Computed values

Compound  Symmetry  Functional  Volume of the unit cell [Å³]  Number of formula units Z
Rb2CrCl4 (rubidium tetrachlorochromate(II))  No. 64  PBE  845.3  4
TiMo2GaC2  No. 194  vdW-DF3-opt1  143.1  2